Neutral Va_S in MgS (F-43m) (S-rich) was studied in r²SCAN, where its defect formation energy (no ionic relaxation) equals 5.06 eV and its change in net magnetisation equals 0.0 μ_B.